Simulation summary

- GaInAs$_{2}$, diffusion of arsenic-site phosphorus via arsenic vacancies, ordered zinc-blende, singly positive: RPA+ on HSE06's orbitals (remark: The program warned of gap_may_close; this method missed its lab check) diffusion barrier in the (0 0 1) plane 2.48 eV